Simulation summary

Q: What does r²SCAN give for melilite-type Ca$_{2}$BeSi$_{2}$O$_{7}$?
A: The percentage lattice strain Δa/a at 1% volume dilatation is 0.31 and the relative change in cell parameter c (%) for a relative volume change of 1% is 0.38.

Task: estimate the r²SCAN result for a neutral Zr vacancy in ZrZn3 (P63/mmc) (24-atom cell, Zn-rich).
Answer: energy of formation 0.97 eV

Task: estimate the r2SCAN+U+rVV10 result for AgMnBr3 (C2/m).
Answer: hull distance 25 meV/atom and crystal density 5.04 g/cm³

Task: estimate the r2SCAN+rVV10 result for La$_{8}$SiSe$_{4}$S$_{3}$ (R$\bar{3}$m, no. 166).
Answer: ε$_{2}$ at 3 eV excluding the intraband (Drude) term 4.1 and ε$_{2}$ at 5 eV excluding the intraband (Drude) term 6.5

Task: estimate the r2SCAN+rVV10 with HSE06 band edges result for a Te antisite on the Ge site in MgGeTe$_{2}$ (R$\bar{3}$m, no. 166) (remark: further charges may be stable).
Answer: (+2/+1) defect level above the top of the valence band 0.15 eV, (+2/+1) defect level below the bottom of the conduction band 0.47 eV, (+1/0) defect level above the top of the valence band 0.17 eV and (+1/0) defect level below the bottom of the conduction band 0.46 eV

Task: estimate the HSE result for C40 TaGe2 (P6422) (remark: without LO-TO splitting).
Answer: highest Γ-point phonon frequency 257 cm^-1

Task: estimate the r²SCAN result for the (111) facet of Ni$_{2}$CuSi (P4/mmm, no. 123) (spin-restricted).
Answer: E$_{surf}$ 1.75 J/m^2

Task: estimate the r²SCAN result for the (11$\bar{2}$2) facet of C14 TiZn$_{2}$.
Answer: work function φ 4.21 eV

Q: What does r²SCAN give for PtZn5 (Cmmm)?
A: The width of the photon-energy range with hyperbolic dispersion is 0.00 eV and the mean interband ε″ (800–2500 nm) is 36.

Task: estimate the r²SCAN result for BaSbF$_{6}$ (C2/m, no. 12).
Answer: ΔH$_{f}$ -3.00 eV/atom

Q: What does HSE give for Cr at the As position in BaAs$_{2}$O$_{6}$ (C2/c, no. 15) (at (0, 0.69, 0.25) on a 4e lattice site)?
A: The (-2/-3) defect level above the top of the valence band is 4.85 eV and the (-2/-3) defect level below the bottom of the conduction band is 0.15 eV.

Q: What does r2SCAN+rVV10 give for amorphous Si82Zr18 oxynitride with 67% N (remark: a learned potential made the glass)?
A: The volumetric mass density is 3.43 g/cm³.

Task: estimate the WC result for Pt$_{2}$CdGa$_{2}$ (P$\bar{3}$m1, no. 164).
Answer: ΔH$_{f}$ -0.45 eV/atom

Task: estimate the r²SCAN result for HgMg5S3Se3 (P3m1).
Answer: lowest zone-center optical phonon frequency (negative if imaginary) 23.16 cm^-1

Q: What does r2SCAN+rVV10 give for I4/mcm Mo5Si3(100) on I41md NbAs(001)?
A: The shortest interatomic distance across the interface is 2.54 Å.

Q: What does r²SCAN give for YRu2Ge2B (P4/mmm)?
A: The ΔH$_{f}$ is -0.56 eV/atom.